| Formula | Symmetry | System | Method | Lattice heat conductivity [W/(m·K)] | κ_lat without phonon-isotope scattering [W/(m·K)] | Lattice thermal conductivity including grain-boundary scattering (100 nm grains) [W/(m·K)] | Thermal diffusivity of the lattice [mm²/s] | Heat capacity at constant volume (Cv) [MJ/(m³ K)] | Cv-weighted anharmonic phonon linewidth as % of frequency |
|---|---|---|---|---|---|---|---|---|---|
| Ba4PtTi2O10 | Cmce | at 300 K | DFT (r2SCAN) | 1.9 | 1.9 | 1.6 | 0.84 | 2.25 | 2.8 |